wurtzite BP by GGA-PBEsol => unit cell volume 46.25 Å³, number of atoms in the cell 4
SnCu$_3$ (space group Pm$\bar{3}$m) by SevenNet-0 (machine-learned potential) => unit cell volume (4 atoms) 57.93 Å³, volume per atom 14.48 Å³
Cd$_5$Se$_3$Te$_2$ (space group R3m) by GGA-PBEsol => unit cell volume (hexagonal axes) 913.8 Å³, number of formula units Z 3
MgCa$_2$N$_2$ (space group Cc) by DFT-LDA => cell volume V (20 atoms) 311.8 Å³
GaAlB$_2$P$_4$ (space group P$\bar{4}$2m) by GGA-PBEsol => conventional cell volume (8 atoms) 124.7 Å³
ScY$_4$S$_5$ (space group I4/mmm) by r2SCAN meta-GGA => unit-cell volume (20 atoms) 409.8 Å³, volume per atom 20.49 Å³
zinc-blende InP (space group F-43m) by PET-OMAD-S (machine-learned potential) => conventional cell volume 203.4 Å³, number of atoms in the cell 8
Rb2PbCl6 (space group Fm-3m) by r2SCAN meta-GGA => volume of the conventional unit cell 1084 Å³, number of atoms in the cell 36
CdBaOTe (space group P6$_3$mc) by r2SCAN meta-GGA => unit cell volume (Z = 2) 227.4 Å³
YbTm$_2$S$_4$ (space group Pnma) by r2SCAN meta-GGA => volume of the conventional unit cell (Z = 4) 626.9 Å³
Hf$_2$O (space group P$\bar{3}$1m) by r2SCAN meta-GGA => conventional cell volume 136.6 Å³, number of atoms in the cell 9
Pb$_2$Ba$_3$O$_7$ (space group I4/mmm) by AM05 => cell volume V 414.8 Å³, number of formula units Z 2, volume per atom 17.28 Å³
HgPb$_2$F$_6$ (space group P$\bar{6}$2c) by r2SCAN+rVV10 => conventional cell volume 257.6 Å³, number of formula units Z 2
ZrTi2N3 (space group C2/c) by GGA-PBEsol => volume of the conventional unit cell (24 atoms) 245.1 Å³
ZnLi$_3$Rh$_8$Ge$_4$ (space group I4/mmm) by GAM => unit cell volume (32 atoms) 428.6 Å³
Ga$_2$Pt$_6$Gd$_3$ (space group Im$\bar{3}$m) by PBE+U => unit-cell volume 878.7 Å³, number of formula units Z 4
Y$_3$C$_4$ (space group P4/mnc) by r2SCAN meta-GGA => unit cell volume (70 atoms) 1054 Å³
AuSrAs (space group P6$_3$/mmc) by r2SCAN meta-GGA => unit-cell volume 149.5 Å³, number of atoms in the cell 6
Cr$_2$P$_3$O$_{11}$ (space group Cc) by HSE06 hybrid DFT => volume of the conventional unit cell (64 atoms) 764.8 Å³
BaMgAsF (space group P4/nmm) by r2SCAN meta-GGA => cell volume V 185.7 Å³, number of atoms in the cell 8
tolbachite (CuCl$_2$) by GGA-PBEsol => unit cell volume 133.7 Å³, number of atoms in the cell 6
OsPuB$_4$ (space group Cmmm) by CHGNet 0.3.0 (machine-learned potential) (remark: not the ground state) => unit-cell volume 247.2 Å³, number of formula units Z 4
Al$_5$GaP$_3$Sb$_3$ (space group Pmm2) by TM => cell volume 288.9 Å³, number of atoms in the cell 12
rock-salt CdS (space group Fm-3m) by MACE-MPA-0 (machine-learned potential) => cell volume V 166.9 Å³, number of formula units Z 4, volume per atom 20.87 Å³
WSiO5 (space group P4/n) by r2SCAN meta-GGA => volume of the unit cell (Z = 2) 168.0 Å³, volume per atom 12.00 Å³
GaAuMgCa (space group Cmc2$_1$) by r2SCAN meta-GGA => unit cell volume (Z = 4) 342.1 Å³
Cd$_2$Au$_4$YLa$_5$ (space group I4mm) by GGA-PBEsol => unit-cell volume (24 atoms) 627.0 Å³, volume per atom 26.13 Å³
GaInCu$_2$O$_4$ (space group Pnnm) by GGA-PBEsol => unit cell volume 195.6 Å³, number of atoms in the cell 16, volume per atom 12.22 Å³
TiNiGe (space group Pnma) by MACE-MPA-0 (machine-learned potential) => unit cell volume (12 atoms) 169.4 Å³
TiKF$_2$Cl$_2$ (space group P4/mmm) by GGA-PBEsol => volume of the conventional unit cell 123.4 Å³, number of formula units Z 1
trirutile-type Ta$_2$MgO$_6$ by GGA-PBEsol => volume of the unit cell (18 atoms) 205.3 Å³, volume per atom 11.40 Å³
Ta$_2$Ti$_3$N$_6$ (space group C2/m) by GGA-PBEsol => unit cell volume (22 atoms) 225.7 Å³